Within DFT-PBEsol, IrAu in Pm-3m, no. 221 is found to have a D(E) averaged from about 0.2 eV below to about 0.2 eV above E<sub>F</sub> of 1.512 states/eV per atom and a mean Fermi speed of 3.736 10⁵ m/s. PtS in P42/mmc (+3% uniaxial strain along [001]) was studied in DFT-r2SCAN, where its strain energy per atom equals 10.37 meV/atom and its axial stress under uniaxial loading (tensile positive) equals 6.004 GPa. wurtzite magnesium monosulfide in P6<sub>3</sub>mc, no. 186 was studied in PET-OMat-S (machine-learned potential), where its frequency of the lowest Γ-point optical mode (negative values denote imaginary frequencies) equals 86.95 cm⁻¹, its mean κ<sub>lat</sub> (T = 300 K) equals 33.62 W/(m·K), its lattice thermal conductivity perpendicular to the c axis at 300 K equals 32.77 W/(m·K), its κ<sub>L</sub> along the c axis at 300 K equals 35.32 W/(m·K) and its κ<sub>l</sub>,avg (300 K, no isotope scattering) equals 35.29 W/(m·K). Within DFT-r2SCAN, CsP<sub>2</sub>N<sub>3</sub>F<sub>2</sub> in Pmn2<sub>1</sub>, no. 31 is found to have a net magnetization of 0.00 μB/atom. Within DFT-r2SCAN, CaPtSn in Pnma, no. 62 is found to have a volume per atom of 22.4 Å³/atom. As measured, In0.2Ga0.8As (alloy, F-43m) has a band gap of 1.13 eV (film, 300 K, direct, epitaxial single crystal on (100) GaAs, n = 1e17 to 1e18 cm-3, electroreflectance). ordered In<sub>0.2</sub>Ga<sub>0.8</sub>As(100) in Imm2, no. 44 (8.3 Å film) was studied in DFT (LDA), where its calculated direct band gap equals 0.949 eV. Within DFT-PBE, Pb<sub>2</sub>SnSe<sub>3</sub> in P-3m1, no. 164 is found to have a modulus of rigidity (Hill average) of 28.00 GPa, a Young's modulus (Voigt–Reuss–Hill average) of 70.11 GPa, a c<sub>11</sub> of 82.34 GPa, a c<sub>12</sub> of 23.38 GPa, a c<sub>13</sub> of 35.28 GPa and a c<sub>33</sub> of 70.96 GPa. NaCu<sub>2</sub>As<sub>2</sub> in I4/mmm, no. 139 was studied in r²SCAN+rVV10, where its net magnetization equals 0.00 μB/atom. Within DFT-PBE, Tl3FeF6 in R-3 is found to have a net magnetization of 0.00 μB/atom. S<sub>3</sub>O<sub>4</sub>Cl<sub>4</sub> in P1, no. 1 was studied in rev-vdW-DF2, where its calculated density equals 1.87 g/cm³. HgIn<sub>3</sub>Sb<sub>3</sub>Te in R3m, no. 160 was studied in r²SCAN+rVV10, where its calculated density equals 6.18 g/cm³, its decomposition energy (negative if stable) equals 13 meV/atom, its atomisation energy per atom equals 2.62 eV per atom and its D(E<sub>F</sub>) equals 0.00 per eV per atom. Within DFT-PBEsol, LaScAl<sub>2</sub>O<sub>6</sub> in I-42m, no. 121 is found to have a calculated density of 5.488 g/cm³, a mean nearest-neighbour distance of 1.971 angstrom, a lattice parameter along the a axis of 5.211 angstrom, a unit-cell parameter c of 7.439 angstrom and a ⟨d<sub>NN</sub>⟩ (Sc site, 8-fold coordination) of 2.385 angstrom.